formula & space group & functional & result \\
\hline
ordered Sr₀.₅Ca₀.₅P & P6̄2m, #189 & HSE06 hybrid DFT & calculated minimum direct energy gap 1.83 eV; calculated energy gap including spin-orbit interaction 1.12 eV \\
CuNOF₄ & P2₁/m, #11 & HSE06 hybrid DFT & calculated minimum direct energy gap 3.59 eV \\